Simulation summary

Compound  Symmetry  Theory  Energy of formation [eV/atom]
RhCuAgZn  F-43m, no. 216  r²SCAN  -0.1
Tl2Cu2HfS4  C2/m, no. 12  r²SCAN  -0.9
LaAgAu4Ga2  R-3m, no. 166  r²SCAN  -0.4
YInF6  Fm-3m, no. 225  HSE06  -3.5